| compound | space group | system | theory | result | measured |
|---|---|---|---|---|---|
| TaWMoAs3 | P3m1 | on the lattice of TaWMoP3 | DFT (PBEsol) | mean distance to the nearest neighbour 2.458 Å; mean distance from the As site to its 6 nearest neighbours 2.467 Å | - |
| Ru2GeSi | P21/m | - | MACE-MPA-0 (machine-learned potential) | shear modulus (Hill average) 106.0 GPa; Young's modulus (Hill average) 269.0 GPa | - |
| Tl3Ag2Te6 | #139 | - | r2SCAN+rVV10 | volume 31.3 Å³ per atom | - |
| Ca3Be2F10 | P-1 | - | DFT (PBE) | density 2.77 g/cm³; energy above competing phases 46 meV/atom; cohesive energy 5.26 eV/atom | - |
| B3N2Sb | #119 | - | DFT (PBEsol) | density of states within about 0.2 eV of the Fermi level 0.211 states/eV per atom | - |
| stibivanite-2M (VSb2O5) | - | - | r2SCAN+U | density 5.08 g/cm³; energy above competing phases 40 meV/atom | density 5.26 g/cm³ (stibivanite-2M, calculated from X-ray cell) |
| CsNaAu | #164 | - | r2SCAN+rVV10 | density 4.35 g/cm³; energy above competing phases 77 meV/atom; cohesive energy 2.06 eV/atom; states at Fermi level 0.42 per eV per atom | - |
| ZrSeTe | - | isolated sheet, uniaxial strain εyy = +1.6%, y in-plane and ⊥ shortest lattice vector | DFT (PBE) | density of states within about 0.2 eV of the Fermi level 0.247 states/eV per atom | - |
| Sb2O3 (antimony trioxide) | #36 | - | HSE06+D3 | theoretical band gap 3.78 eV | Sb2O3 (senarmontite, Fd-3m): band gap 4.2 eV |
| LaAcF6 | #200 | - | r2SCAN meta-GGA | net moment 0.00 μB per atom | - |
| Si-doped Ge(001) with +0.5% applied strain in I ambient (Δμ_I = −0.4 eV) | - | - | r2SCAN meta-GGA | surface energy 0.705 J/m²; distance to a phase boundary 0.29 eV; segregation energy -0.0917 eV | - |
| MgRh4Al3 | #229 | - | r2SCAN meta-GGA | theoretical band gap 0.00 eV | - |
| ThBeGe | #109 | - | DFT (PBEsol) | net moment 0.00 μB per atom | - |
| Cs2Mn4F13 | P1 | - | DFT (PBE) | net moment 0.89 μB per atom | - |
| Ba4Pt3Au | #164 | - | r2SCAN meta-GGA | volume 31.4 Å³ per atom | - |
| Li2SbAs | P212121 | - | r2SCAN meta-GGA | electronic permittivity 12.67; lowest optical vibration at Γ 48 cm⁻¹; highest vibration at Γ, with the longitudinal shift 335 cm⁻¹ | - |
| GaSCl | #62 | - | r2SCAN+rVV10 | volume 25.7 Å³ per atom | - |
| Np2Ir3Sn | #194 | - | r2SCAN meta-GGA | density 16.84 g/cm³; energy above competing phases 25 meV/atom; cohesive energy 6.26 eV/atom; states at Fermi level 0.61 per eV per atom | - |
| ReAl6 | #63 | - | r2SCAN meta-GGA | energy of formation -0.21 eV per atom | - |
| Ca2NiGe6 | C2/m | - | r2SCAN meta-GGA | energy of formation -0.41 eV per atom | - |
| CaY2P2 | Immm | - | the learned potential PET-MAD, at its own relaxed structure and not DFT's | volume, as a learned potential alone relaxes it 28.25 Å³ per atom; formation energy, as a learned potential alone relaxes it -1.375 eV per atom; energy above rivals, as a learned potential alone relaxes it 137 meV per atom | - |
| CuBe | #221 | - | DFT (PBE) | energy of formation -0.10 eV per atom | - |
| BS (boron monosulfide) | #164 | - | r2SCAN+rVV10 | net moment 0.00 μB per atom | - |
| KMnO2 | #63 | - | r2SCAN+rVV10 | net moment 0.00 μB per atom | - |